Mo1 O6 Rb1 Se1 [P312] by DFT-PBEsol => volume of the unit cell 142.0 Å³, number of atoms in the cell 9, volume per atom 15.77 Å³
Mo5 W1 [C2/m] by HSE12s => volume of the unit cell 184.8 Å³, number of formula units Z 2, volume per atom 15.40 Å³
In1 Ta3 [P4/mmm] by optB88-vdW => volume of the unit cell (Z = 1) 75.89 Å³
C4Br6 [C2/m] by PET-MAD-S 1.6+D3(BJ) (machine-learned potential) => volume of the unit cell 605.2 Å³, number of formula units Z 2
Hg4 Mg1 S5 [I-4m2] by r2SCAN+rVV10 => volume of the unit cell 498.6 Å³, number of formula units Z 2, volume per atom 24.93 Å³
Br6 Ca2 Cd1 [C2/m] by rVV10 => volume of the unit cell (Z = 2) 562.3 Å³
MnPt4Ni3 [I4/mmm] by PET-OMat-S (machine-learned potential) => volume of the unit cell 217.1 Å³, number of atoms in the cell 16, volume per atom 13.57 Å³
I6 Mg2 Zn1 [C2/m] by rVV10 => volume of the unit cell 614.5 Å³, number of formula units Z 2
Sr2ZrSnO6 [P4/mmm] by rigid-ion Morse (force field) => volume of the unit cell (Z = 1) 139.5 Å³
Au2Ga5 [C2/c] by DFT-r2SCAN => volume of the unit cell 497.7 Å³, number of formula units Z 4
Li1 Sb1 Sr1 [P-6m2] by AM05 => volume of the unit cell (3 atoms) 84.58 Å³
Na3AgTe [P63/m] by DFT-HSE06 => volume of the unit cell 298.8 Å³, number of formula units Z 2
C12 F8 N4 O2 [C2/m] by rVV10 => volume of the unit cell (Z = 2) 600.5 Å³, volume per atom 11.55 Å³
Bi1 Ga1 Ge1 Se4 [I-4m2] by DFT-PBEsol => volume of the unit cell (14 atoms) 336.4 Å³, volume per atom 24.03 Å³
Al2 Ir2 Mn1 Nb2 Ni1 [P-4m2] by PET-OMat-S (machine-learned potential) => volume of the unit cell (Z = 1) 116.2 Å³
Mn6Al5Si6 [Pmm2] by r2SCAN+rVV10 => volume of the unit cell 210.3 Å³, number of formula units Z 1
zircon-type TmCrO4 by DFT-PBE => volume of the unit cell (24 atoms) 312.0 Å³
Li2Ni2(SO4)3 [C2/c] by r2SCAN+U => volume of the unit cell (Z = 4) 909.0 Å³
As1 Au3 K1 Na2 Sb1 [R3m] by WC => volume of the unit cell (hexagonal axes, 24 atoms) 596.2 Å³, volume per atom 24.84 Å³
AlNi2Cu5 [C2/m] by DFT-r2SCAN => volume of the unit cell (Z = 2) 182.7 Å³
Ba2 Cd1 In1 [Fm-3m] by DFT-HSE06 => volume of the unit cell 622.7 Å³, number of formula units Z 4
Zn2Ga2Sn2Sb5P [C2] by HSEsol+SOC => volume of the unit cell 679.1 Å³, number of formula units Z 2, volume per atom 28.29 Å³
TiSiO4 [P2] by DFT-PBEsol => volume of the unit cell 294.9 Å³, number of formula units Z 3
La2 S2 Te1 [I4/mmm] by PET-OMat-S (machine-learned potential) => volume of the unit cell (Z = 2) 307.4 Å³
Ag1 Al2 Cu2 [P4/m] by DFT (LDA) => volume of the unit cell 132.5 Å³, number of atoms in the cell 10, volume per atom 13.25 Å³
Li2 O5 Sn2 [Ccc2] by DFT-PBEsol => volume of the unit cell 543.6 Å³, number of formula units Z 4
In2 O6 Sc1 Ti1 [I4/m] by MACE-MPA-0 (machine-learned potential) => volume of the unit cell (20 atoms) 249.6 Å³, volume per atom 12.48 Å³
Al1 F6 Li1 Tl2 [P4/mmm] by DFT-r2SCAN => volume of the unit cell 140.0 Å³, number of formula units Z 1, volume per atom 14.00 Å³
Sc4AgNi2Mg [R-3m] by DFT-HSE06 => volume of the unit cell (hexagonal axes, 24 atoms) 442.7 Å³
Ru2 Ta1 Ti1 [P4/mmm] by DFT-PBE => volume of the unit cell 61.03 Å³, number of atoms in the cell 4
Al1 Cd1 In1 O4 [R3m] by SevenNet-l3i5 (machine-learned potential) => volume of the unit cell (hexagonal axes) 267.2 Å³, number of atoms in the cell 21
BaSrTi2O6 [R3m] by DFT-PBEsol => volume of the unit cell (hexagonal axes) 369.1 Å³, number of atoms in the cell 30, volume per atom 12.30 Å³